crystal; symmetry; method; result
orthorhombic Co5 F12 Hg1; Cmmm; PBE+U; "unit cell volume 465.8 Å³; number of formula units Z 2"
monoclinic C1 N1 V1 W1; Pm; DFT-PBEsol; "cell volume 75.15 Å³; number of formula units Z 2"
monoclinic Si7 Sn1; Pm; MACE-MPA-0 (machine-learned potential); unit cell volume (16 atoms) 353.4 Å³
monoclinic Br4 Ca1 Pb3 Te2; Pm; rVV10; "conventional cell volume 349.7 Å³; number of formula units Z 1"
tetragonal In3 Ti4 V1; I4/mmm; DFT-PBEsol; volume of the conventional unit cell (Z = 2) 278.8 Å³
tetragonal Co2 In3 Ni1; P4/mmm; BEEF-vdW; "volume of the conventional unit cell 94.41 Å³; number of formula units Z 1"
ZnCd3Se4; Cm; Stillinger-Weber (force field); "volume of the unit cell 422.1 Å³; number of atoms in the cell 16"
hexagonal As1 Ga1 La2 Ni2; P-6m2; DFT-r2SCAN; "cell volume V 126.8 Å³; number of formula units Z 1"
Mg3Sc3Pt2; P-62m; MS-PBEl; unit cell volume (8 atoms) 166.0 Å³
trigonal Al1 In2 P3; P3m1; MACE-MPA-0 (machine-learned potential); "unit cell volume 295.2 Å³; number of formula units Z 2; volume per atom 24.60 Å³"
hexagonal Hf3 In3 Pd2; P-62m; DFT-PBEsol; unit cell volume (8 atoms) 156.5 Å³
orthorhombic H1 O1 Y1; Fddd; r2SCAN+rVV10; "conventional cell volume 670.8 Å³; number of formula units Z 16"
NiGa; P6/mmm; DFT-r2SCAN; cell volume (6 atoms) 83.22 Å³
tetragonal Cr1 O6 Sr2 Ta1; I4/m; r2SCAN+U; "cell volume 245.2 Å³; number of atoms in the cell 20"
HIrS2; R3m; TPSS; cell volume (hexagonal axes, 12 atoms) 205.5 Å³
monoclinic Cd3 S1 Se1 Te1; Cm; vdW-DF-cx; "cell volume 352.7 Å³; number of formula units Z 2; volume per atom 29.39 Å³"
cubic Co1 Li1 Si1 Zr1; F-43m; MACE-MPA-0 (machine-learned potential); "unit cell volume 210.8 Å³; number of atoms in the cell 16"
tetragonal Al1 Li1 S2; P41212; DFT-r2SCAN; "unit cell volume 327.7 Å³; number of formula units Z 4"
trigonal C6 Hf1 Ta5; P-3m1; PET-OMat-S (machine-learned potential); "unit cell volume 137.0 Å³; number of atoms in the cell 12"
K2Tl2ZnF6; C2/m; DFT-r2SCAN; "cell volume V 422.2 Å³; number of atoms in the cell 22; volume per atom 19.19 Å³"
orthorhombic Au2 B2 Sr1; Fddd; DFT-PBEsol; "cell volume (40 atoms) 666.2 Å³; volume per atom 16.66 Å³"
rhombohedral Al2 As1 P1; R3m; DFT (LDA); "unit cell volume (hexagonal axes) 253.7 Å³; number of formula units Z 3"
TaNb3Se2; P4mm; DFT (LDA); "unit-cell volume 109.8 Å³; number of formula units Z 1; volume per atom 18.30 Å³"
tetragonal Ga2 La2 O1 Sc2; I4/mmm; DFT-r2SCAN; volume of the conventional unit cell (14 atoms) 315.4 Å³